Simulation summary

compound	symmetry	method	remark	result
boron arsenide (BAs)	P6_3/mmc, no. 194	rev-vdW-DF2	-	unit-cell volume (4 atoms) 73.70 Å³; volume per atom 18.43 Å³
MoSiC2	P6_3mc, no. 186	GGA-PBEsol	-	cell volume (8 atoms) 91.90 Å³
Li4ZnN2	R-3m, no. 166	HSE	-	conventional cell volume (hexagonal axes, 21 atoms) 214.0 Å³
PbGe3SSe3	Cm, no. 8	r²SCAN	doubtful: it relaxed to a cell whose proportions differ from the given one's by over 8%	conventional cell volume 397.6 Å³; number of formula units Z 2; volume per atom 24.85 Å³